Simulation summary

r2SCAN meta-GGA predicts that amorphous Ta68Ga17Ge15 oxide (remark: a learned potential made the glass) has a low-frequency dielectric constant of 14.342.